Q: What does DFT (r2SCAN) give for Au5Al3 (Cmmm, no. 65)?
A: The cell volume is 262.9 Å³ and the number of formula units Z is 2.

Q: What does revPBE give for ICl (iodine chloride) (P21/c, no. 14) (remark: it relaxed far from the starting structure)?
A: The unit cell volume is 1161 Å³ and the number of formula units Z is 8.

Task: estimate the PET-OMat-S (machine-learned potential) result for Cu3Au-type Pt3Zn.
Answer: conventional cell volume (4 atoms) 60.58 Å³ and volume per atom 15.15 Å³

Task: estimate the hybrid DFT (HSE06) result for CGe2Si5 (P3m1, no. 156).
Answer: unit cell volume 147.0 Å³ and number of formula units Z 1